{"formula": "CaMgAsO4F", "sg": "C2/c, no. 15", "xc": "HSE06+BSE", "electron–hole binding energy of the lowest direct excitonic state [eV]": 1.196, "589 nm refractive index with excitonic contributions included": 1.756, "measured": "refractive index = 1.66 (tilasite, single crystal, at 589 nm, single listed index)"}
{"formula": "Sn2Sb2Te4S", "sg": "P-3m1, no. 164", "case": "free carriers (electrons)", "xc": "r2SCAN with spin–orbit coupling", "remark": "The undoped crystal's own electrons and holes change the coefficient by 10 μV/K or more up to 10¹⁸ per cm³ at 300 K, up to 10¹⁹ at 600 K and up to 10²⁰ at 900 K, and the second set's often at heavier doping and lower temperature too. Those values, of which some even have their sign reversed, hang on the gap, and on giving electrons and holes the same relaxation time. r2SCAN usually makes a gap too narrow. HSE06 gives these bands a gap of 0.11 eV", "S (300 K, doping 1e+18 cm⁻³) [μV K⁻¹]": -174, "S (300 K, doping 1e+19 cm⁻³) [μV K⁻¹]": -123, "S (300 K, doping 1e+20 cm⁻³) [μV K⁻¹]": -88}
{"formula": "Be(0001)/LaOCl(001)", "xc": "r2SCAN+rVV10", "vertical distance across the interface [Å]": 3.10}
{"formula": "ScCo4Zn", "sg": "F-43m, no. 216", "xc": "DFT-r2SCAN", "DOS(E_F) [per eV per atom]": 0.98}
{"formula": "Cu4AuGa2", "sg": "Immm, no. 71", "xc": "DFT-r2SCAN", "ħω_p (intraband, unscreened) [eV]": 7.69, "lowest unscreened intraband plasma energy over electric-field directions [eV]": 6.71, "lowest plasmon excitation energy [eV]": 13.61, "negative of the ratio of the real to the imaginary part of the permittivity at 633 nm": 0.98, "absorptance averaged over the solar spectrum in the opaque limit [%]": 24, "luminous transmittance of a 10 nm thick film [%]": 28}
{"formula": "Hf3Al2N", "sg": "P4132, no. 213", "xc": "DFT-r2SCAN", "mean Bader charge on hafnium atoms [e]": 1.09, "mean Bader charge on aluminum atoms [e]": -0.67, "mean Bader charge on nitrogen atoms [e]": -1.92}
{"formula": "Ca3TlN", "sg": "Pm-3m", "xc": "DFT-r2SCAN", "R(450 nm) [%]": 16, "R(550 nm) [%]": 28, "R(633 nm) [%]": 27, "R(650 nm) [%]": 26}
{"formula": "CsCdAsSe3", "sg": "P21/c, no. 14", "case": "Er_Cd", "xc": "r2SCAN+rVV10 with HSE06 band edges", "ZPL for capture of a valence-band hole (initial charge state -1) [eV]": 1.50, "relaxation energy E_rel (hole capture, initial charge -1) [eV]": 0.53, "average phonon energy ⟨ħω⟩ for hole trapping at a defect of charge -1 [meV]": 16, "lower-bound estimate of the Huang–Rhys parameter S for hole trapping in charge state -1": 32.7, "classical barrier ΔE_b for non-radiative hole capture in the -1 charge state [eV]": 0.44, "vertical emission energy for radiative hole capture by the -1 state [eV]": 0.97}